Simulation summary

CuZnCr4S8 in F-43m by r²SCAN → shear modulus 36.4 GPa, elastic modulus 96.8 GPa, Poisson's coefficient ν 0.33, volumetric mass density 4.03 g/cm3, bulk modulus B 95.6 GPa, elastic anisotropy (universal index) 0.02
U2SbTe in R-3m by r²SCAN+rVV10 → shear modulus 28 GPa, elastic modulus 72 GPa
La3YS4 in #65 by r²SCAN → shear modulus 41.5 GPa, elastic modulus 108 GPa, Poisson's coefficient ν 0.29, volumetric mass density 5.39 g/cm3, bulk modulus B 87.1 GPa, elastic anisotropy (universal index) 2.6
La2GeI2 in #164 by r²SCAN+rVV10 → shear modulus 13.2 GPa, elastic modulus 33.5 GPa, Poisson's coefficient ν 0.27, volumetric mass density 5.33 g/cm3, bulk modulus B 22.8 GPa, elastic anisotropy (universal index) 1.2
Ta3W2Ru in #123 by r²SCAN → shear modulus 101 GPa, elastic modulus 268 GPa, Poisson's coefficient ν 0.33, volumetric mass density 17 g/cm3, bulk modulus B 265 GPa, elastic anisotropy (universal index) 0.16
CrCoIrAl in F-43m by r²SCAN → shear modulus 102 GPa, elastic modulus 266 GPa, Poisson's coefficient ν 0.31, volumetric mass density 10.8 g/cm3, bulk modulus B 228 GPa, elastic anisotropy (universal index) 2.1
Pb2TeO5 in C2/c by r²SCAN → shear modulus 35 GPa, elastic modulus 92 GPa
ErNiB4 in I4/mmm by r²SCAN → shear modulus 147 GPa, elastic modulus 354 GPa, Poisson's coefficient ν 0.21, volumetric mass density 7.59 g/cm3, bulk modulus B 201 GPa, elastic anisotropy (universal index) 0.21